NiSi(001) (Pnma)/LaOCl(001) (P4/nmm)
functional: r²SCAN+rVV10 with HSE06 band edges
remark: this method failed a lab check: a barrier's change between two metals on one substrate
n-type Schottky barrier: 1.73 eV
p-type Schottky barrier: 3.87 eV

CaHAs in Pnma
functional: LDA
wavenumber of the lowest-lying optical phonon at the Brillouin zone centre (negative if imaginary): 72.75 cm⁻¹

In2Ca2S5 in P-3m1
functional: r²SCAN+SOC
r2SCAN band gap with spin-orbit coupling: 1.11 eV

SnPt3Sc2 in P-3m1
functional: r²SCAN
Vzz(Sn): -0.63 ×10²¹ V/m²
η of the EFG at Sn: 0.00

P63/mmc MoSe2(0001) on F-43m GaN(111)A
functional: r²SCAN+rVV10
shortest interfacial contact distance: 1.79 Å

cubic SrF2 in Fm-3m
functional: PBEsol
average κL at 300 K: 8.027 W/(m·K)
orientation-averaged phonon thermal conductivity at 300 K for isotopically pure material: 8.038 W/(m·K)
experimental value: thermal conductivity 0.1 W/(cm K)

Cu6NiCo in P4/mmm
functional: EAM (force field)
wavenumber of the lowest-lying optical phonon at the Brillouin zone centre (negative if imaginary): 111.8 cm⁻¹

amorphous Al0.5Ta0.5O1.45N0.36 on 4H-SiC
functional: r²SCAN with hybrid band edges
remark: a learned potential made the glass; this method failed a lab check: barrier for electrons
electron barrier height: 0.011 eV